First-principles data

1. BaPd4In2 (I4/mcm): r2SCAN meta-GGA average volume per atom 21 Å³ per atom
2. amorphous Si4O5N2, Br on O's site: HSE06 hybrid DFT (remark: this method missed its lab check in oxides; a learned potential made the glass; HSE06 spreads holes too much in silica; only 2 of 6 sites gave a value) standard deviation over sites of the vertical charge transition level above the VBM, charge -1 to 0 0.53 eV
3. Ca2PtScO6 (P21/c): r2SCAN meta-GGA u_rms(Sc) along a at 298 K 0.065 Å, rms displacement of Sc along the b axis at 298 K 0.064 Å, rms vibrational amplitude of scandium in the c direction at 298 K 0.064 Å, u_rms(O) along a at 298 K 0.081 Å, rms displacement of O along the b axis at 298 K 0.081 Å, rms vibrational amplitude of oxygen in the c direction at 298 K 0.082 Å
4. BaSrCl4 (P4/mmm): r2SCAN meta-GGA calculated electronic band gap 5.7 eV
5. Y2Ir4RhB4 (Fmmm), neutral iridium vacancy (site 2 of 2), 33 atoms per supercell: DFT-LDA N(E) within ~0.4 eV of EF 0.271 states/eV per atom
6. C4H4BrCsN2O3 (P21/c): r2SCAN+rVV10 Cs root mean square displacement (1D RMSD) at 0 K 0.050 Å, C root mean square displacement (1D RMSD) at 0 K 0.064 Å, O root mean square displacement (1D RMSD) at 0 K 0.077 Å, N root mean square displacement (1D RMSD) at 0 K 0.069 Å, H root mean square displacement (1D RMSD) at 0 K 0.137 Å, Br root mean square displacement (1D RMSD) at 0 K 0.057 Å
7. amorphous Ti35Al34Hf31 oxide: r2SCAN with HSE06's shift (remark: a learned potential made the glass) calculated optical band gap Eg from the Tauc plot 4.234 eV, n at 633 nm 2.077
8. cubic ScAl3(110) on a cubic LiAlGe(110) substrate: r2SCAN+rVV10 with HSE06 band edges (remark: this method failed a lab check: a barrier's change between two metals on one substrate) electron injection barrier 0.247 eV, hole injection barrier 0.0777 eV
9. CaSn2S4 (Ama2): r2SCAN+rVV10 b-axis electron effective mass 0.31 m_0, electron effective mass along c 0.69 m_0, electron mass parallel to the a-axis 0.74 m_0
10. RbTlIrF6 (P-31c): HSE06 hybrid DFT calculated electronic band gap 2.1 eV
11. Ni2HfSnO6 (R3), at 600 K: r2SCAN+U phonon frequency at which cumulative κ_lat reaches 50% of the total 60 cm-1, phonon frequency at which cumulative κ_lat reaches 90% of the total 124 cm-1
12. orthorhombic ZnGeN2 (Pna21), C on N's site, site 4a at 0.1 0.14 0.39, in equilibrium with the phases into which the crystal would decompose: r2SCAN with HSE06 band edges midgap formation energy 2.42 eV
13. Rb2AgF6 (C2/m): HSE06 hybrid DFT calculated electronic band gap 2.2 eV
14. KBiCu2S3 (P-1): r2SCAN meta-GGA E_above_hull 35 meV atom⁻¹, cohesive energy (E_coh) 3.42 eV per atom, density 4.99 g cm⁻³, formation energy with SOC -0.560 eV per atom
15. BClBrI (P21/m), (010) in-plane biaxial strain of +0.5%: HSE06+D3 maximum distance from Cl to its first-shell neighbors 1.728 Å
16. Fe(CO3)2 (P-3): r2SCAN+U+rVV10 magnetization M 0.0 μ_B/atom